Simulation summary

crystal  symmetry  functional  remark  result  expt.
Nb$_{2}$InS$_{4}$  Imm2, orthorhombic  DFT (r2SCAN)  -  energy above hull 19 meV/atom; cohesive energy 5.01 eV/atom; states at Fermi level 0.36 per eV per atom; unenhanced Sommerfeld coefficient 5.95 mJ/(mol K²); density 4.58 g/cm³  -
TiMg  Cmme, orthorhombic  r2SCAN+DMFT at 600 K with a fixed double counting  -  magnetic ions' share of the states at the poorer edge of the gap by DMFT, taken as 0 if there is no gap or a wide band sets it 0.00 %; electronic heat capacity coefficient by DMFT 2.64 mJ/(mol K²)  -
Zr3SnO  Cmcm  DFT (r2SCAN)  -  energy above hull 98 meV/atom; cohesive energy 6.05 eV/atom; states at Fermi level 0.56 per eV per atom; unenhanced Sommerfeld coefficient 6.60 mJ/(mol K²); density 7.45 g/cm³; formation energy with spin-orbit coupling -1.413 eV/atom  -
NO$_{3}$Br (bromine mononitrate)  P2$_{1}$2$_{1}$2$_{1}$, orthorhombic  r2SCAN+rVV10  -  isochoric heat capacity (50 K) 28.5 J/(mol K); isochoric heat capacity (100 K) 50.0 J/(mol K); isochoric heat capacity (200 K) 69.5 J/(mol K); isochoric heat capacity (298 K) 82.5 J/(mol K); isochoric heat capacity (600 K) 105.5 J/(mol K); isochoric heat capacity (1000 K) 116.0 J/(mol K)  -
ZrTi2Se6  R-3  PBEsol+DMFT  -  electronic heat capacity coefficient γ 1.926 mJ/(mol K²)  -
PtSn$_{4}$ with 8/16 substitution of Sn atoms by Bi  -  DFT (r2SCAN)  it fails the test of stability  volume change on forming from the elements -8.76 %; heat of formation -0.192 eV/atom; energy above competing phases 0.12 eV/atom  -
TaFeIr2  P4/mmm  DFT (r2SCAN)  -  energy above hull 18 meV/atom; cohesive energy 7.24 eV/atom; states at Fermi level 0.38 per eV per atom; unenhanced Sommerfeld coefficient 3.56 mJ/(mol K²); density 17.89 g/cm³; formation energy with spin-orbit coupling -0.526 eV/atom  -
Au$_{5}$Si  Cm, monoclinic  DFT (r2SCAN)  -  energy above hull 89 meV/atom; cohesive energy 3.56 eV/atom; states at Fermi level 0.25 per eV per atom; unenhanced Sommerfeld coefficient 3.48 mJ/(mol K²); density 15.94 g/cm³; formation energy with spin-orbit coupling 0.070 eV/atom  -
Bi$_{3}$RbS$_{5}$  Pnma, orthorhombic  r2SCAN+rVV10  -  isochoric heat capacity (50 K) 93.6 J/(mol K); isochoric heat capacity (100 K) 158.4 J/(mol K); isochoric heat capacity (200 K) 202.5 J/(mol K); isochoric heat capacity (298 K) 214.2 J/(mol K); isochoric heat capacity (600 K) 221.4 J/(mol K); isochoric heat capacity (1000 K) 223.2 J/(mol K)  -
rhombohedral barium metatitanate (BaTiO3)  R3m, rhombohedral  PET-OMAD-S (machine-learned potential)  -  entropy at 298.15 K 108.25 J/(mol K)  BaTiO3 (tetragonal, P4mm): standard entropy 108 J/(mol K)
Al$_{3}$Cu$_{2}$PdY$_{3}$  P$\bar{6}$2m, hexagonal  DFT (r2SCAN)  -  energy above hull 21 meV/atom; cohesive energy 4.50 eV/atom; states at Fermi level 0.76 per eV per atom; unenhanced Sommerfeld coefficient 16.11 mJ/(mol K²); density 5.52 g/cm³  -
La5Mg8Sn8  C2/m  DFT (r2SCAN)  -  energy above hull 1 meV/atom; cohesive energy 3.47 eV/atom; states at Fermi level 0.32 per eV per atom; unenhanced Sommerfeld coefficient 15.8 mJ/(mol K²); density 5.13 g/cm³; formation energy with spin-orbit coupling -0.640 eV/atom  -